BaCuInF7 (C2/c)
functional: DFT (r2SCAN)
volume of the conventional unit cell (Z = 4): 570.0 Å³
volume per atom: 14.25 Å³

CoCu (P4/nmm)
functional: MEAM (force field)
volume of the conventional unit cell: 92.69 Å³
number of formula units Z: 4

ordered In0.6Al0.4P (R3m)
functional: DFT (PBEsol)
volume of the conventional unit cell (hexagonal axes, 30 atoms): 700.3 Å³

CsRb5Te3 (Pnma)
functional: HSEsol
volume of the conventional unit cell: 1643 Å³
number of formula units Z: 4

MgZnSSe (P3m1)
functional: MACE-MPA-0 (machine-learned potential)
volume of the conventional unit cell: 94.17 Å³
number of formula units Z: 1

ZrP2 (P6/mmm)
functional: optB88-vdW
volume of the conventional unit cell: 50.47 Å³
number of atoms in the cell: 3

LaAuCuGa (R3m)
functional: SG4
volume of the conventional unit cell (hexagonal axes, Z = 3): 244.6 Å³

L10 FePt (P4/mmm)
functional: DFT (PBEsol)
volume of the conventional unit cell: 26.68 Å³
number of formula units Z: 1

FrK4Br5 (Immm)
functional: DFT (r2SCAN)
volume of the conventional unit cell (20 atoms): 791.9 Å³

BaHf2As2 (I4/mmm)
functional: optB86b-vdW
volume of the conventional unit cell: 252.3 Å³
number of formula units Z: 2
volume per atom: 25.23 Å³

ZrH4 (Cmcm)
functional: DFT-LDA
volume of the conventional unit cell (20 atoms): 186.5 Å³

Mg2ScSn3 (Cmmm)
functional: MACE-MPA-0 (machine-learned potential)
volume of the conventional unit cell (Z = 2): 276.4 Å³

Sc2TaRu3Si3 (Amm2)
functional: hybrid DFT (HSE06)
volume of the conventional unit cell (18 atoms): 269.3 Å³

wurtzite MgSe
functional: DFT (r2SCAN)
volume of the conventional unit cell: 105.2 Å³
number of formula units Z: 2

Ni8Cd (I4/mmm)
functional: HISS
remark: doubtful: the cell isn't fully relaxed
volume of the conventional unit cell (Z = 2): 233.6 Å³

Cu2ZnSiSe4 (I-42m)
functional: DFT-LDA
volume of the conventional unit cell: 321.0 Å³
number of formula units Z: 2
volume per atom: 20.06 Å³

Ba2SnO4 (Pnma)
functional: SevenNet-0 (machine-learned potential)
volume of the conventional unit cell: 558.8 Å³
number of formula units Z: 4

Cd2PbS3 (I4/mmm)
functional: DFT (PBEsol)
volume of the conventional unit cell: 261.3 Å³
number of atoms in the cell: 12

Np3Ru4In5 (P4/mmm)
functional: DFT (PBE)
volume of the conventional unit cell (12 atoms): 247.2 Å³

Al3PN2 (Cmc21)
functional: DFT (PBE)
volume of the conventional unit cell: 318.6 Å³
number of atoms in the cell: 24

Ni3RhZn4 (Pmmm)
functional: DFT (r2SCAN)
volume of the conventional unit cell (Z = 1): 96.32 Å³
volume per atom: 12.04 Å³

BiHgO2I (Pbcn)
functional: r²SCAN+D4
volume of the conventional unit cell (20 atoms): 445.4 Å³

B2 MnHg
functional: MS2
remark: not the ground state
volume of the conventional unit cell (2 atoms): 35.48 Å³
volume per atom: 17.74 Å³

MoSi (Cmcm)
functional: AM05
volume of the conventional unit cell (8 atoms): 110.5 Å³